We ran r²SCAN on BaBiO3 [Imma] and found that its mean Bader basin volume (Ba) is 24.0 Å³, its mean Bader basin volume (Bi) is 14.5 Å³ and its mean Bader basin volume (O) is 14.8 Å³.

When Cs3SnPS7 [P-1] is calculated with HSE06, the computed least direct gap is 3.25 eV, the computed band gap with spin-orbit coupling is 3.16 eV and the computed least direct gap with spin-orbit coupling is 3.25 eV.

We ran DD-r2SCANH with spin-orbit coupling on LiCd2GaTe4 [I-4] and found that its excess of the least direct gap over the band gap by DD-r2SCANH is 0.00 eV.

When GaAl3P2As2 [Pmm2] (at 4.5 GPa) is calculated with PBEsol, the lowest optical phonon at the zone centre (negative if imaginary) is 69.88 cm⁻¹, the mean lattice thermal conductivity at 300 K is 29.99 W/(m K) and the mean lattice thermal conductivity at 300 K with a single isotope of each element is 30.25 W/(m K).